DFT results

[r²SCAN] PaIrSn (space group F-43m): m*_DOS (electrons) = 1.6 m0, CB effective density of states at 300 K = 5.2e+19 cm⁻³, energy separation to the next conduction band = 0.42 eV, mh = 0.97 m0, m*_DOS,h = 4.7 m0, effective valence band density of states (300 K) = 2.5e+20 cm⁻³
[r²SCAN] RhAsS (space group Pmn2_1): m*_DOS (electrons) = 0.89 m0, CB effective density of states at 300 K = 2.1e+19 cm⁻³, energy separation to the next conduction band = 0.00 eV, mh = 0.56 m0, m*_DOS,h = 0.78 m0, effective valence band density of states (300 K) = 1.7e+19 cm⁻³
[r²SCAN] BaNbO2(AsO4) (space group P2_1/c): m*_DOS (electrons) = 8.6 m0, CB effective density of states at 300 K = 6.3e+20 cm⁻³, energy separation to the next conduction band = 0.00 eV, mh = 3.0 m0, m*_DOS,h = 7.8 m0, effective valence band density of states (300 K) = 5.5e+20 cm⁻³
[r2SCAN+rVV10] wurtz-kesterite Ag2CdSnS4: m*_DOS (electrons) = 0.14 m0, CB effective density of states at 300 K = 1.3e+18 cm⁻³, energy separation to the next conduction band = 1.06 eV, mh = 1.3 m0, m*_DOS,h = 1.6 m0, effective valence band density of states (300 K) = 5.3e+19 cm⁻³
[r2SCAN+rVV10] TlLaSe2 (space group P63/mmc): m*_DOS (electrons) = 3.5 m0, CB effective density of states at 300 K = 1.6e+20 cm⁻³, energy separation to the next conduction band = 0.00 eV, mh = 0.40 m0, m*_DOS,h = 0.40 m0, effective valence band density of states (300 K) = 6.2e+18 cm⁻³
[r2SCAN+rVV10] RbK2MnS4 (space group I-42m): m*_DOS (electrons) = 4.7 m0, CB effective density of states at 300 K = 2.6e+20 cm⁻³, CB1–CB2 separation within the CBM spin channel = 0.00 eV, mh = 9.1 m0, m*_DOS,h = 14 m0, effective valence band density of states (300 K) = 1.3e+21 cm⁻³
[r2SCAN+rVV10] HfP2S6 (space group Fdd2): m*_DOS (electrons) = 2.6 m0, CB effective density of states at 300 K = 1e+20 cm⁻³, energy separation to the next conduction band = 0.06 eV, mh = 2.2 m0, m*_DOS,h = 5.0 m0, effective valence band density of states (300 K) = 2.8e+20 cm⁻³
[r²SCAN] Hf2ON2 (space group P1): m*_DOS (electrons) = 0.72 m0, CB effective density of states at 300 K = 1.5e+19 cm⁻³, energy separation to the next conduction band = 0.55 eV, mh = 1.7 m0, m*_DOS,h = 3.2 m0, effective valence band density of states (300 K) = 1.4e+20 cm⁻³
[r²SCAN] AmI3O9 (space group P21/c): m*_DOS (electrons) = 13 m0, CB effective density of states at 300 K = 1.1e+21 cm⁻³, CB1–CB2 separation within the CBM spin channel = 0.00 eV, exchange splitting between the conduction band minima of the two spin channels = 1.59 eV, m*_DOS,h = 14 m0, effective valence band density of states (300 K) = 1.3e+21 cm⁻³
[r2SCAN+U] RbNaUCl6 (space group P-31c): m*_DOS (electrons) = 19 m0, CB effective density of states at 300 K = 2e+21 cm⁻³, CB1–CB2 separation within the CBM spin channel = 0.00 eV, exchange splitting between the conduction band minima of the two spin channels = 0.91 eV, m*_DOS,h = 17 m0, effective valence band density of states (300 K) = 1.8e+21 cm⁻³
[r²SCAN] Cu2O(SeO3) (space group P213): m*_DOS (electrons) = 18 m0, CB effective density of states at 300 K = 2e+21 cm⁻³, CB1–CB2 separation within the CBM spin channel = 0.00 eV, exchange splitting between the conduction band minima of the two spin channels = 0.06 eV, mh = 15 m0, m*_DOS,h = 13 m0
[r²SCAN] K2NiF4-type Ba2ZrO4: m*_DOS (electrons) = 1.4 m0, CB effective density of states at 300 K = 4.2e+19 cm⁻³, energy separation to the next conduction band = 0.25 eV, mh = 2.0 m0, m*_DOS,h = 5.5 m0, effective valence band density of states (300 K) = 3.2e+20 cm⁻³
[r²SCAN] AcCdPO (space group P4/nmm): m*_DOS (electrons) = 0.37 m0, CB effective density of states at 300 K = 5.7e+18 cm⁻³, energy separation to the next conduction band = 0.10 eV, mh = 0.52 m0, m*_DOS,h = 1.6 m0, effective valence band density of states (300 K) = 5e+19 cm⁻³
[r2SCAN+rVV10] ThH2Cl2 (space group R-3m): m*_DOS (electrons) = 5.4 m0, CB effective density of states at 300 K = 3.2e+20 cm⁻³, energy separation to the next conduction band = 0.00 eV, mh = 1.2 m0, m*_DOS,h = 3.7 m0, effective valence band density of states (300 K) = 1.8e+20 cm⁻³
[r2SCAN+rVV10] Ba2P2S6 (barium hexathiohypodiphosphate) (space group P2_1/c): m*_DOS (electrons) = 4.0 m0, CB effective density of states at 300 K = 2e+20 cm⁻³, energy separation to the next conduction band = 0.00 eV, mh = 2.3 m0, m*_DOS,h = 3.4 m0, effective valence band density of states (300 K) = 1.6e+20 cm⁻³
[r²SCAN] NiAs-type barium oxide: m*_DOS (electrons) = 1.3 m0, CB effective density of states at 300 K = 3.6e+19 cm⁻³, energy separation to the next conduction band = 2.28 eV, mh = 1.2 m0, m*_DOS,h = 2.8 m0, effective valence band density of states (300 K) = 1.2e+20 cm⁻³